DFT results

## TiRuSi (space group Ima2)
r2SCAN results
energy above hull (E_hull): 0.0 meV/atom
E_coh: 6.14 eV/atom
D(EF): 0.31 per eV per atom
γ_band: 2.19 mJ/(mol K²)
volumetric mass density: 6.95 g/cm^3